First-principles data

When Si vacancy in Rb2Li2SiO4 (P-1) is calculated with r²SCAN with HSE06 band edges (remark: further charges may be stable), the E(-/2-) - E_VBM is 3.05 eV, the E_CBM - E(-/2-) is 2.68 eV, the E(2-/3-) - E_VBM is 4.53 eV, the E_CBM - E(2-/3-) is 1.20 eV, the E(3-/4-) - E_VBM is 4.77 eV and the E_CBM - E(3-/4-) is 0.96 eV.
We ran r²SCAN with HSE06 band edges on Cr on In's site in AuInS (P21/c) (remark: further charges may be stable) and found that its E(+/0) - E_VBM is 0.25 eV, its E_CBM - E(+/0) is 1.13 eV, its E(0/-) - E_VBM is 0.95 eV and its E_CBM - E(0/-) is 0.44 eV.